{"formula": "bismuth tellurium iodide", "sg": "#156", "xc": "r²SCAN+D4", "density [g/cm³]": 6.57, "energy above competing phases [meV/atom]": -31, "observed": "density = 6.91 g/cm³"}